Computed values

Q: What does r²SCAN give for LiAcIr2Ga2 (P-3m1, no. 164)?
A: The density of states at the Fermi level is 0.33 per eV per atom.

Task: estimate the r2SCAN with HSE06 band edges result for interstitial H in CaAgScS3 (P21/m) (in the growth that favours it most).
Answer: formation energy (E_F = E_g/2) 1.30 eV

Task: estimate the r2SCAN with HSE06 band edges result for a C_O center in KBePO4 (potassium beryllium phosphate) (Pna2_1, no. 33) (site 4a at 0.01 0.59 0.01).
Answer: FWHM at 300 K of the luminescence from hole capture by a centre of charge 0 0.88 eV

Task: estimate the r²SCAN result for Mg2Cr3VS8 (R-3m, no. 166).
Answer: shear modulus μ 27.0 GPa, elastic modulus (E) 73.5 GPa, Poisson's ratio 0.36, theoretical density 3.20 g/cm^3, bulk modulus (K) 87.5 GPa and universal elastic anisotropy index 1.6

Task: estimate the r2SCAN+rVV10 result for Hf2MoTe2 (I4/mmm, no. 139).
Answer: ΔE_f -0.63 eV atom⁻¹

Q: What does r2SCAN shifted to the HSE06 gap give for Nb8O3(PO4)(P2O7)7 (P1, no. 1)?
A: The calculated onset–gap separation (E_onset − E_gap) is 0.09 eV, the direct optical absorption onset E_onset at 10 μm⁻¹ is 1.48 eV, the direct-transition absorption coefficient α(589 nm) is 0.26 per μm and the ideal solar cell efficiency for a 0.5 μm thick absorber with direct absorption only is 20.0 %.

Q: What does r2SCAN+rVV10 give for Ag2BiAsTe4 (P2/m, no. 10)?
A: The nearest-neighbour bond length d(Ag–Te) is 2.92 angstrom, the nearest-neighbour bond length d(As–Te) is 2.97 angstrom and the nearest-neighbour bond length d(Bi–Te) is 3.09 angstrom.

Q: What does r²SCAN give for Y2AgAu3Ga4 (P-4m2, no. 115)?
A: The N_4d(E_F) of Y in states/(eV·Y atom) is 0.83, the N_4d(E_F) of Ag in states/(eV·Ag atom) is 0.091, the N_5d(E_F) of Au in states/(eV·Au atom) is 0.11, the N_4s(E_F) of Ga in states/(eV·Ga atom) is 0.045 and the N_4p(E_F) of Ga in states/(eV·Ga atom) is 0.42.

Q: What does r²SCAN give for Pt3Sr on an amorphous SiO2 substrate (remark: a learned potential made the glass)?
A: The WF_eff is 3.35 eV, the workfunction of the detached gate metal is 2.26 eV and the unrelaxed W_ad is 1.38 J/m^2.

Task: estimate the PBEsol result for Zr8AgAl2Pb4N4 (Pm, no. 6).
Answer: net magnetic moment μ 0.00 μB/atom

Task: estimate the r²SCAN result for La2Mg2Sn3 (C2/m, no. 12).
Answer: mean Bader basin volume V_Bader of La 25.9 Å^3, mean Bader basin volume V_Bader of Mg 8.5 Å^3 and mean Bader basin volume V_Bader of Sn 47.6 Å^3

Q: What does HSE06 + spin-orbit coupling give for holes in BaYS2F (P4/mmm, no. 123)?
A: The maximum power factor divided by relaxation time at 300 K with a Seebeck coefficient magnitude of at least 100 μV/K is 4.8 ×10¹⁰ W/(m K² s) and the maximum power factor divided by relaxation time at 600 K with a Seebeck coefficient magnitude of at least 100 μV/K is 20 ×10¹⁰ W/(m K² s).

Q: What does r2SCAN+U give for MnAlO(PO4) (P2_1/c, no. 14) (at 600 K)?
A: The 100 × F_cubic/F_harmonic at classical thermal displacements is 19, the percent of heat-carrying phonon scattering due to four-phonon processes is 21 and the wave-like tunneling share of κ_L in percent is 25.

Q: What does r²SCAN give for LiPd2Be15 (R-3m, no. 166)?
A: The r2SCAN resistivity of a square wire of width 8 nm at 300 K, including any spin-orbit correction is 29.1 μΩ·cm, the electron transport relaxation time τ_tr at 300 K (Drude model, r2SCAN, incl. any SOC correction) is 17.5 fs, the phonon-limited resistivity at 77 K from the Ziman formula (r2SCAN, including any spin-orbit correction) is 0.74 μΩ·cm, the unscreened free-carrier plasma energy (r2SCAN meta-GGA, any SOC correction included) is 3.94 eV, the relative temperature coefficient of the electron-phonon resistivity, d(ln ρ)/dT, at 300 K is 0.514 % per K and the maximum-to-minimum directional resistivity ratio from r2SCAN with any spin-orbit coupling correction is 2.82.

Task: estimate the r²SCAN result for Ra2LaIrO6 (Fm-3m, no. 225).
Answer: ε″ (interband, 0.5 eV) 1.7, ε″ (interband, 0.75 eV) 0.22, ε″ (interband, 1 eV) 0.03, ε″ (interband, 1.25 eV) 0.00, ε″ (interband, 1.5 eV) 0.00 and ε″ (interband, 2 eV) 0.64

Q: What does r²SCAN give for Ca2Au3GaAl4 (P-4m2)?
A: The Ga quadrupolar coupling constant C_Q (absolute value) is 27.1 MHz and the highest-frequency Ga NQR line is 13.6 MHz.

Task: estimate the r2SCAN+rVV10 result for Sc2BiSe (P63/mmc).
Answer: net magnetic moment μ 0.00 μB/atom

Q: What does r²SCAN give for MgNbFe2P2 (P4/nmm, no. 129)?
A: The ΔE_f is -0.58 eV atom⁻¹.

Q: What does LDA give for ScBiS (P4/nmm, no. 129) (remark: doubtful: the k-mesh, or the interpolation on it, may be too coarse)?
A: The near-Fermi-level density of states (DOS, window half-width ≈ 0.2 eV) is 0.128 states/eV per atom.

Q: What does r²SCAN give for Hf2Ag3In2 (C2/m, no. 12)?
A: The mean Bader basin volume V_Bader of Hf is 18.8 Å^3, the mean Bader basin volume V_Bader of Ag is 19.2 Å^3 and the mean Bader basin volume V_Bader of In is 21.5 Å^3.

Q: What does HSE06 give for Sn2Se2S (Immm, no. 71)?
A: The calculated energy band gap is 0.00 eV.

Q: What does r²SCAN give for NaBa2AgO4 (P4/mmm, no. 123) (remark: without LO-TO splitting)?
A: The highest Γ-point phonon frequency is 558 1/cm.

Q: What does r²SCAN give for CaGeI4 (Cmmm, no. 65)?
A: The theoretical density is 4.27 g/cm^3, the energy above the convex hull of competing phases is 71 meV/atom and the E_coh per atom is 2.85 eV atom⁻¹.

Task: estimate the r2SCAN+rVV10 result for a Mn_Sc center in LaScAl2 (Fm-3m, no. 225) (1 in 8).
Answer: energy of substitution 1.00 eV